Formula  Space group  Method  Harmonic heat capacity at 298 K by a learned potential [J/(mol K)]
RuV₂O₇  C2/m, no. 12  PET-OMat, harmonic, at constant volume, on a structure that the potential relaxed and DFT didn't  178
FeScTaO₅  P2₁/c, no. 14  PET-OMat, harmonic, at constant volume, on a structure that the potential relaxed and DFT didn't  156.8